Calculated properties

We ran AM05 on IrIn (Pm-3m, cubic) and found that its unit-cell volume is 32.99 Å³ and its number of atoms in the cell is 2. We ran PET-MAD-S 1.6 (machine-learned potential) on Al3AsSb2 (Cm, monoclinic) and found that its unit-cell volume (Z = 2) is 265.6 Å³.